Simulation summary

Ba2Sr2Ru2O9 in P321 by DFT-r2SCAN => total magnetic moment 0.00 μB/formula unit
CoWO3(BO3) in P1 by r2SCAN+U (remark: the magnetic order is undecided) => net magnetic moment 0.00 μB per formula unit
La5Ni2Cu in I4/mcm by DFT-r2SCAN => total magnetic moment per formula unit 1.31 μ_B
MgTe3 in Cmcm by HSEsol => total magnetic moment 0.00 μB per formula unit
MgPtBi in F-43m by DFT (LDA) => total magnetic moment 0.00 μB per formula unit
TiCoGe in P-62m by DFT-r2SCAN => net magnetic moment 0.00 μB/formula unit
RbLuMgF6 in F-43m by r2SCAN+rVV10 => magnetic moment per formula unit 0.00 μB
La6Fe2Ga in Immm by DFT-r2SCAN => total magnetic moment 0.13 μB/formula unit
Cs6FeCoO5 in Cm by PBE+U (remark: another spin order may be lower) => total spin moment 1.00 μB per formula unit
La2NH in R-3m by DFT-r2SCAN => net moment per formula unit 0.00 μB
CoBr2 in P-3m1 by r2SCAN+D3 (remark: D3 may have made this false; in its own antiferromagnetic order) => net magnetic moment 0.00 μB/formula unit
MnCrNbO6 in P42nm by DFT-r2SCAN => total magnetic moment per formula unit 0.00 μB
SbB31N32 in Imm2 by HSE06+D3 (remark: the magnetic order is undecided) => magnetic moment 2.00 μB per formula unit
MnFe2Pt2Ni5 in P4/mmm by BEEF-vdW (remark: another spin order may be lower) => magnetic moment 12.15 μB/formula unit
CdSbO2F in P21/c by r2SCAN+rVV10 => magnetic moment per formula unit 0.00 μB
Cr4VSe8 in P-3m1 by DFT-r2SCAN (remark: another spin order may be lower) => net magnetic moment 13.04 μB per formula unit